Calculated properties

orthorhombic Bi7 Ga2 O11 (Aem2, #39), wavelength: 555, thickness: 200 by r2SCAN => a* (+ red, − green) 1, b* color value (+ yellow, − blue) -6, chroma 6, solar absorption efficiency of a flat surface 72 %, luminous transmittance in daylight (200 nm film) 6 %, bandwidth of hyperbolic dispersion 0.66 eV
tetragonal As1 Cu1 O1 Y1 (P4/nmm, #129), wavelength: 1064, thickness: 10 by r2SCAN => a* (+ red, − green) -10, b* color value (+ yellow, − blue) -5, chroma 11, solar absorption efficiency of a flat surface 57 %, luminous transmittance in daylight (10 nm film) 70 %, bandwidth of hyperbolic dispersion 0.66 eV